DFT results

Formula	Symmetry	Functional	Result
ScAlF6	Fm-3m	HSE06	net moment per formula unit 0.00 μB
LuMgCd	P6_3/mmc, no. 194	r2SCAN	M_tot per f.u. 0.00 Bohr magnetons